[r2SCAN+rVV10] Cs2BaF4 (I4/mmm): unit-cell volume = 371.8 Å³, number of atoms in the cell = 14